We ran r2SCAN on plutonium boride (PuB₆) [Pm3̄m] (remark: without LO-TO splitting) and found that its maximum zone-center phonon frequency (no LO-TO splitting) is 1312 cm^-1.

When β-MoGe2 [I4/mmm] (-1.6% uniaxial strain along [001]) is calculated with PBEsol (remark: without LO-TO splitting), the maximum zone-center phonon frequency (no LO-TO splitting) is 279 cm^-1.

We ran HSE06+D3 on AsCl₃ [R3̄] (remark: without LO-TO splitting) and found that its maximum zone-center phonon frequency (no LO-TO splitting) is 413 cm^-1.

When tungsten titanium germanide (WTiGe₂) [P6̄m2] is calculated with PET-OMAD-S (machine-learned potential) (remark: without LO-TO splitting), the maximum zone-center phonon frequency (no LO-TO splitting) is 323 cm^-1.

When ordered Mg₀.₅Hg₀.₅Se [I4̄2d] (uniaxially strained by -2% along [001]) is calculated with PET-OMat-S (machine-learned potential) (remark: without LO-TO splitting), the maximum zone-center phonon frequency (no LO-TO splitting) is 270 cm^-1.

We ran MACE-MPA-0 (machine-learned potential) on CuGa₃As₂Se₂ [P4̄m2] (remark: without LO-TO splitting) and found that its maximum zone-center phonon frequency (no LO-TO splitting) is 249 cm^-1.

When the Ti-Cu compound Ti₃Cu [Immm] is calculated with r2SCAN (remark: without LO-TO splitting), the maximum zone-center phonon frequency (no LO-TO splitting) is 296 cm^-1.

When Cs₃AsO₄ [Imm2] is calculated with MACE-MPA-0+D3(BJ) (machine-learned potential) (remark: without LO-TO splitting), the maximum zone-center phonon frequency (no LO-TO splitting) is 753 cm^-1.

We ran r2SCAN on BaMg₂(PO₄)₂ [P3̄] (remark: has imaginary modes; without LO-TO splitting) and found that its maximum zone-center phonon frequency (no LO-TO splitting) is 1187 cm^-1.

We ran r2SCAN+U on Mn3In2Sb3O14 [C2/m] (remark: has imaginary modes; without LO-TO splitting) and found that its maximum zone-center phonon frequency (no LO-TO splitting) is 852 cm^-1.

When the Sc-Cd-Ga-Al compound ScCdGaAl [Pmmm] (cell parameters taken from ScZnGaAl) is calculated with HSE06 (remark: without LO-TO splitting), the maximum zone-center phonon frequency (no LO-TO splitting) is 330 cm^-1.

We ran SevenNet-l3i5 (machine-learned potential) on the Co-Pd-Ni compound Co₂Pd₃Ni₃ [Pmmm] (remark: without LO-TO splitting) and found that its maximum zone-center phonon frequency (no LO-TO splitting) is 260 cm^-1.

We ran rigid-ion Morse (force field) on barium zinc oxide (BaZnO₂) [P3₁21] (uniaxially strained by -3% along [11̄00]) (remark: without LO-TO splitting) and found that its maximum zone-center phonon frequency (no LO-TO splitting) is 737 cm^-1.

We ran PBEsol on SbNO [I2₁2₁2₁] (remark: without LO-TO splitting) and found that its maximum zone-center phonon frequency (no LO-TO splitting) is 827 cm^-1.

When Sn(NH2)2F2 [C2/m] is calculated with r2SCAN+rVV10 (remark: without LO-TO splitting), the maximum zone-center phonon frequency (no LO-TO splitting) is 3488 cm^-1.

When magnesium lead sulfide (MgPb₄S₅) [Immm] is calculated with PET-OMAD-S (machine-learned potential) (remark: without LO-TO splitting), the maximum zone-center phonon frequency (no LO-TO splitting) is 258 cm^-1.